{"formula": "MnNiCuGa", "sg": "F4̄3m, #216", "xc": "r²SCAN", "cell volume per atom [Å³/atom]": 12.4}
{"formula": "Cu3Au-type MnNi₃", "case": "under uniaxial strain of +2% in the [110] direction", "xc": "PET-OMat-S (machine-learned potential)", "lowest zone-center optical phonon frequency (negative if imaginary) [cm-1]": 198.1}
{"formula": "holmium pentaphosphide", "sg": "P2₁/m, #11", "case": "valence-band holes", "xc": "HSE", "S at carrier concentration 1e+18 cm⁻³ and T = 600 K [μV K⁻¹]": 548, "S at carrier concentration 1e+19 cm⁻³ and T = 600 K [μV K⁻¹]": 364, "S at carrier concentration 1e+20 cm⁻³ and T = 600 K [μV K⁻¹]": 189, "S at carrier concentration 1e+21 cm⁻³ and T = 600 K [μV K⁻¹]": 89}
{"formula": "In₈Ga₃Bi₂", "sg": "C2/m, #12", "xc": "r²SCAN", "unscreened plasma frequency [eV]": 5.48, "square root of the mean-square Fermi velocity [×10⁵ m/s]": 8.62, "λ × ρ0 [×10⁻¹⁶ Ω m²]": 15.2, "lowest plasma frequency ωp [eV]": 5.24, "ħω_p (max) [eV]": 5.86, "product of resistivity and electron mean free path along the most favourable axis [×10⁻¹⁶ Ω m²]": 13.9}